[r²SCAN+rVV10 shifted to the HSE06 gap] trigonal Br9Cs3Li2Pu in P-3m1, trigonal: refractive index at 589 nm (across c) = 1.91, refractive index at 589 nm (along c) = 2.09
[r²SCAN+rVV10 shifted to the HSE06 gap] orthorhombic BeCsTe3Y in Cmcm, orthorhombic: refractive index at 589 nm (along a) = 3.06, refractive index at 589 nm (along b) = 2.54, refractive index at 589 nm (along c) = 2.75
[r²SCAN+rVV10 shifted to the HSE06 gap] BiMnSe2Cl in C2/m: refractive index at 589 nm (at 25° from c) = 3.01, refractive index at 589 nm (at 32° from b) = 3.63, refractive index at 589 nm (at 38° from a) = 3.70
[r²SCAN shifted to the HSE06 gap] orthorhombic Ag2S4SnTi in Pmn2_1, orthorhombic: refractive index at 589 nm (along a) = 4.18, refractive index at 589 nm (along b) = 3.48, refractive index at 589 nm (along c) = 3.47